compound; symmetry; method; result
BaLaCrTiO6; F-43m; r2SCAN + spin-orbit coupling; "magnetic anisotropy energy density -0.013 MJ/m³; magnetic anisotropy ΔE -0.010 meV per magnetic atom"
Co3Rh5; Cmmm; r2SCAN + spin-orbit coupling; "magnetic anisotropy energy density 0.85 MJ/m³; magnetic anisotropy ΔE 0.18 meV per magnetic atom; magnetic hardness parameter κ 0.95; theoretical (BH)_max 237 kJ/m³; spin-only magnetisation 1.09 T"
MnV2Te4; C2/m; r2SCAN + spin-orbit coupling; "magnetic anisotropy energy density 1.13 MJ/m³; μ₀H_K 4.8 T; magnetic hardness parameter κ 2.01; theoretical (BH)_max 70 kJ/m³; spin-only magnetisation 0.59 T"
MnRh6Al5; Cmmm; r2SCAN + spin-orbit coupling; "magnetic anisotropy energy density 0.051 MJ/m³; magnetic anisotropy ΔE 0.051 meV per magnetic atom; μ₀H_K 0.38 T; magnetic hardness parameter κ 0.74; theoretical (BH)_max 23 kJ/m³; spin-only magnetisation 0.34 T"
FePt9Al2; P4/mmm; r2SCAN + spin-orbit coupling; "magnetic anisotropy energy density 0.62 MJ/m³; magnetic anisotropy ΔE 0.68 meV per magnetic atom"
MoMn2; Fd-3m; r2SCAN + spin-orbit coupling; "magnetic anisotropy energy density -2.47 MJ/m³; magnetic anisotropy ΔE -0.32 meV per magnetic atom"
TaVRhIr; I-4m2; r2SCAN + spin-orbit coupling; "magnetic anisotropy energy density 0.87 MJ/m³; magnetic anisotropy ΔE 0.32 meV per magnetic atom"
Ni2Se3; R-3c; r2SCAN + spin-orbit coupling; "magnetic anisotropy energy density 0.075 MJ/m³; magnetic anisotropy ΔE 0.020 meV per magnetic atom"
CrRhBr6; C2; r2SCAN + spin-orbit coupling; "magnetic anisotropy energy density 0.041 MJ/m³; magnetic anisotropy ΔE 0.054 meV per magnetic atom; spin-only magnetisation 0.17 T"
Sc2CrAlC; P4/mmm; r2SCAN + spin-orbit coupling; "magnetic anisotropy energy density -0.21 MJ/m³; magnetic anisotropy ΔE -0.11 meV per magnetic atom"
TaFe5Al4; P4/mmm; r2SCAN + spin-orbit coupling; "magnetic anisotropy energy density 0.42 MJ/m³; magnetic anisotropy ΔE 0.067 meV per magnetic atom"
NaFeTiS3; P21/m; r2SCAN + spin-orbit coupling; "magnetic anisotropy energy density 0.037 MJ/m³; magnetic anisotropy ΔE 0.013 meV per magnetic atom"
Zr2VMn3; R-3m; r2SCAN + spin-orbit coupling; "magnetic anisotropy energy density -0.74 MJ/m³; magnetic anisotropy ΔE -0.12 meV per magnetic atom; spin-only magnetisation 0.48 T"
Fe4Co3; R3m; r2SCAN + spin-orbit coupling; "magnetic anisotropy energy density -0.069 MJ/m³; magnetic anisotropy ΔE -0.0049 meV per magnetic atom; spin-only magnetisation 2.43 T"
Sr3Fe2O5; Immm; r2SCAN + spin-orbit coupling; "magnetic anisotropy energy density 0.0085 MJ/m³; magnetic anisotropy ΔE 0.0038 meV per magnetic atom"
ScFe2Ge2; Pbcm; r2SCAN + spin-orbit coupling; "magnetic anisotropy energy density 0.049 MJ/m³; magnetic anisotropy ΔE 0.011 meV per magnetic atom"
Zr6MnGa2; P-62m; r2SCAN + spin-orbit coupling; magnetic anisotropy energy density 0.049 MJ/m³
Sr6MgRu2O12; C2/m; r2SCAN + spin-orbit coupling; "magnetic anisotropy energy density 0.075 MJ/m³; magnetic anisotropy ΔE 0.067 meV per magnetic atom"
Sc2ZrCo9; R-3m; r2SCAN + spin-orbit coupling; "magnetic anisotropy energy density 3.04 MJ/m³; magnetic anisotropy ΔE 0.33 meV per magnetic atom; μ₀H_K 8.7 T; magnetic hardness parameter κ 2.22; theoretical (BH)_max 154 kJ/m³; spin-only magnetisation 0.88 T"
Mg4MnSe5; I-4; r2SCAN + spin-orbit coupling; "magnetic anisotropy energy density 0.0005 MJ/m³; magnetic anisotropy ΔE 0.0009 meV per magnetic atom"
CoPd7; I4/mmm; r2SCAN + spin-orbit coupling; "magnetic anisotropy energy density 1.09 MJ/m³; magnetic anisotropy ΔE 0.79 meV per magnetic atom; μ₀H_K 5.8 T; magnetic hardness parameter κ 2.50; theoretical (BH)_max 43 kJ/m³; spin-only magnetisation 0.47 T"
MnGaSe3; Cmc21; r2SCAN + spin-orbit coupling; "magnetic anisotropy energy density 0.34 MJ/m³; magnetic anisotropy ΔE 0.25 meV per magnetic atom; μ₀H_K 2.1 T; magnetic hardness parameter κ 1.61; theoretical (BH)_max 33 kJ/m³; spin-only magnetisation 0.41 T"
Y2Co2SiC; Immm; r2SCAN + spin-orbit coupling; "magnetic anisotropy energy density 0.30 MJ/m³; magnetic anisotropy ΔE 0.093 meV per magnetic atom"
ZrCrAl; Amm2; r2SCAN + spin-orbit coupling; "magnetic anisotropy energy density 0.24 MJ/m³; magnetic anisotropy ΔE 0.080 meV per magnetic atom; μ₀H_K 2.7 T; magnetic hardness parameter κ 2.48; theoretical (BH)_max 10 kJ/m³; spin-only magnetisation 0.22 T"